Calculated properties

Q: What does DFT (r2SCAN) give for Mg₃BaGeN₄ (Cm)?
A: The conventional cell volume (18 atoms) is 245.9 Å³.